r²SCAN run on Ba2YFeO6 (space group Fm-3m, No. 225) finished: total magnetic moment = 0.00 μB/formula unit